{"formula": "Ag2PdCl6", "sg": "Pnnm", "xc": "r2SCAN shifted to the HSE06 gap", "calculated absorption onset relative to the band gap [eV]": 0.04, "direct absorption edge (α = 10 μm⁻¹) [eV]": 1.51, "direct absorption coefficient at 589 nm [per μm]": 37, "ideal solar cell efficiency for a 0.5 μm thick absorber with direct absorption only [%]": 31.7}
{"formula": "BaPdP2O7", "sg": "Pnma", "xc": "r2SCAN shifted to the HSE06 gap", "calculated absorption onset relative to the band gap [eV]": 2.01, "direct absorption edge (α = 10 μm⁻¹) [eV]": 5.46, "direct absorption coefficient at 589 nm [per μm]": 0.00, "ideal solar cell efficiency for a 0.5 μm thick absorber with direct absorption only [%]": 0.5}
{"formula": "monoclinic BiNa2S4Sc", "sg": "P2/m", "xc": "r2SCAN shifted to the HSE06 gap + spin-orbit coupling", "calculated absorption onset relative to the band gap [eV]": 0.08, "direct absorption edge (α = 10 μm⁻¹) [eV]": 2.99, "direct absorption coefficient at 589 nm [per μm]": 0.00, "ideal solar cell efficiency for a 0.5 μm thick absorber with direct absorption only [%]": 9.6}
{"formula": "tetragonal BaBiFSe2", "sg": "P4/nmm", "xc": "r2SCAN shifted to the HSE06 gap + spin-orbit coupling", "calculated absorption onset relative to the band gap [eV]": 0.00, "direct absorption edge (α = 10 μm⁻¹) [eV]": 1.16, "direct absorption coefficient at 589 nm [per μm]": 71, "ideal solar cell efficiency for a 0.5 μm thick absorber with direct absorption only [%]": 18.1}
{"formula": "Cs2NiBr5", "sg": "I4mm", "xc": "r2SCAN+U+rVV10 shifted to the HSE06 gap", "calculated absorption onset relative to the band gap [eV]": 0.13, "direct absorption edge (α = 10 μm⁻¹) [eV]": 1.08, "direct absorption coefficient at 589 nm [per μm]": 2.1, "ideal solar cell efficiency for a 0.5 μm thick absorber with direct absorption only [%]": 24.3}
{"formula": "trigonal Cs3Cu2F9Rb", "sg": "P-3m1", "xc": "r2SCAN shifted to the HSE06 gap", "calculated absorption onset relative to the band gap [eV]": 0.03, "direct absorption edge (α = 10 μm⁻¹) [eV]": 0.90, "direct absorption coefficient at 589 nm [per μm]": 0.055, "ideal solar cell efficiency for a 0.5 μm thick absorber with direct absorption only [%]": 16.2}
{"formula": "monoclinic IIrSe", "sg": "C2/m", "xc": "r2SCAN+rVV10 shifted to the HSE06 gap", "calculated absorption onset relative to the band gap [eV]": 0.15, "direct absorption edge (α = 10 μm⁻¹) [eV]": 2.07, "direct absorption coefficient at 589 nm [per μm]": 12, "ideal solar cell efficiency for a 0.5 μm thick absorber with direct absorption only [%]": 25.1}
{"formula": "orthorhombic CuInS5Sb2", "sg": "Cmc21", "xc": "r2SCAN shifted to the HSE06 gap", "calculated absorption onset relative to the band gap [eV]": 0.44, "direct absorption edge (α = 10 μm⁻¹) [eV]": 2.27, "direct absorption coefficient at 589 nm [per μm]": 2.3, "ideal solar cell efficiency for a 0.5 μm thick absorber with direct absorption only [%]": 17.8}
{"formula": "CsAgPuCl6", "sg": "P-31c", "xc": "r2SCAN+rVV10 shifted to the HSE06 gap", "calculated absorption onset relative to the band gap [eV]": 0.03, "direct absorption edge (α = 10 μm⁻¹) [eV]": 2.23, "direct absorption coefficient at 589 nm [per μm]": 0.055, "ideal solar cell efficiency for a 0.5 μm thick absorber with direct absorption only [%]": 16.8}
{"formula": "rhombohedral BiLiS2", "sg": "R-3m", "xc": "r2SCAN shifted to the HSE06 gap + spin-orbit coupling", "calculated absorption onset relative to the band gap [eV]": 0.10, "direct absorption edge (α = 10 μm⁻¹) [eV]": 2.15, "direct absorption coefficient at 589 nm [per μm]": 8.1, "ideal solar cell efficiency for a 0.5 μm thick absorber with direct absorption only [%]": 29.7}
{"formula": "monoclinic PdS4Sn", "sg": "P2/m", "xc": "r2SCAN+rVV10 shifted to the HSE06 gap", "calculated absorption onset relative to the band gap [eV]": 0.57, "direct absorption edge (α = 10 μm⁻¹) [eV]": 1.71, "direct absorption coefficient at 589 nm [per μm]": 30, "ideal solar cell efficiency for a 0.5 μm thick absorber with direct absorption only [%]": 16.3}
{"formula": "monoclinic CrO6WZn2", "sg": "P21/c", "xc": "r2SCAN+U shifted to the HSE06 gap", "calculated absorption onset relative to the band gap [eV]": 0.40, "direct absorption edge (α = 10 μm⁻¹) [eV]": 2.71, "direct absorption coefficient at 589 nm [per μm]": 5.9, "ideal solar cell efficiency for a 0.5 μm thick absorber with direct absorption only [%]": 22.6}
{"formula": "monoclinic LaPb2S4Tl", "sg": "P2/m", "xc": "r2SCAN shifted to the HSE06 gap + spin-orbit coupling", "calculated absorption onset relative to the band gap [eV]": 0.27, "direct absorption edge (α = 10 μm⁻¹) [eV]": 2.08, "direct absorption coefficient at 589 nm [per μm]": 11, "ideal solar cell efficiency for a 0.5 μm thick absorber with direct absorption only [%]": 19.6}
{"formula": "tetragonal Ba8F2OP4", "sg": "I4/mmm", "xc": "r2SCAN+rVV10 shifted to the HSE06 gap", "calculated absorption onset relative to the band gap [eV]": 0.17, "direct absorption edge (α = 10 μm⁻¹) [eV]": 2.78, "direct absorption coefficient at 589 nm [per μm]": 5.7, "ideal solar cell efficiency for a 0.5 μm thick absorber with direct absorption only [%]": 27.7}
{"formula": "tetragonal Cs3H8W", "sg": "I-42m", "xc": "r2SCAN shifted to the HSE06 gap", "calculated absorption onset relative to the band gap [eV]": 0.10, "direct absorption edge (α = 10 μm⁻¹) [eV]": 4.85, "direct absorption coefficient at 589 nm [per μm]": 0.00, "ideal solar cell efficiency for a 0.5 μm thick absorber with direct absorption only [%]": 3.4}
{"formula": "CsRbCdGe", "sg": "Amm2", "xc": "r2SCAN shifted to the HSE06 gap", "calculated absorption onset relative to the band gap [eV]": 0.47, "direct absorption edge (α = 10 μm⁻¹) [eV]": 1.55, "direct absorption coefficient at 589 nm [per μm]": 38, "ideal solar cell efficiency for a 0.5 μm thick absorber with direct absorption only [%]": 11.3}
{"formula": "hexagonal AgAuGa2O4", "sg": "P-6m2", "xc": "r2SCAN shifted to the HSE06 gap", "calculated absorption onset relative to the band gap [eV]": 2.19, "direct absorption edge (α = 10 μm⁻¹) [eV]": 3.38, "direct absorption coefficient at 589 nm [per μm]": 0.00, "ideal solar cell efficiency for a 0.5 μm thick absorber with direct absorption only [%]": 0.8}
{"formula": "rhombohedral Au3Na2P2Rb", "sg": "R-3m", "xc": "r2SCAN shifted to the HSE06 gap", "calculated absorption onset relative to the band gap [eV]": 0.27, "direct absorption edge (α = 10 μm⁻¹) [eV]": 1.53, "direct absorption coefficient at 589 nm [per μm]": 37, "ideal solar cell efficiency for a 0.5 μm thick absorber with direct absorption only [%]": 21.7}
{"formula": "tetragonal IrO6Sr2Zn", "sg": "I4/m", "xc": "r2SCAN shifted to the HSE06 gap", "calculated absorption onset relative to the band gap [eV]": 0.42, "direct absorption edge (α = 10 μm⁻¹) [eV]": 2.38, "direct absorption coefficient at 589 nm [per μm]": 0.72, "ideal solar cell efficiency for a 0.5 μm thick absorber with direct absorption only [%]": 15.4}
{"formula": "Na2CuBr4", "sg": "C2/m", "xc": "r2SCAN+rVV10 shifted to the HSE06 gap", "calculated absorption onset relative to the band gap [eV]": 0.18, "direct absorption edge (α = 10 μm⁻¹) [eV]": 2.47, "direct absorption coefficient at 589 nm [per μm]": 0.00, "ideal solar cell efficiency for a 0.5 μm thick absorber with direct absorption only [%]": 11.8}
{"formula": "orthorhombic O7P2PtSr", "sg": "Imma", "xc": "r2SCAN shifted to the HSE06 gap", "calculated absorption onset relative to the band gap [eV]": 2.13, "direct absorption edge (α = 10 μm⁻¹) [eV]": 4.45, "direct absorption coefficient at 589 nm [per μm]": 0.00, "ideal solar cell efficiency for a 0.5 μm thick absorber with direct absorption only [%]": 0.4}
{"formula": "monoclinic Ba3CeN6Th2", "sg": "C2/m", "xc": "r2SCAN shifted to the HSE06 gap", "calculated absorption onset relative to the band gap [eV]": 0.27, "direct absorption edge (α = 10 μm⁻¹) [eV]": 1.89, "direct absorption coefficient at 589 nm [per μm]": 12, "ideal solar cell efficiency for a 0.5 μm thick absorber with direct absorption only [%]": 24.3}
{"formula": "hexagonal AlCoS7Sm3", "sg": "P63", "xc": "r2SCAN shifted to the HSE06 gap", "remark": "4f levels left out", "calculated absorption onset relative to the band gap [eV]": 0.22, "direct absorption coefficient at 589 nm [per μm]": 0.44, "ideal solar cell efficiency for a 0.5 μm thick absorber with direct absorption only [%]": 18.2}
{"formula": "tetragonal Cd4S2SeTe", "sg": "I-42m", "xc": "r2SCAN+rVV10 shifted to the HSE06 gap", "calculated absorption onset relative to the band gap [eV]": 0.04, "direct absorption edge (α = 10 μm⁻¹) [eV]": 3.13, "direct absorption coefficient at 589 nm [per μm]": 5.0, "ideal solar cell efficiency for a 0.5 μm thick absorber with direct absorption only [%]": 28.7}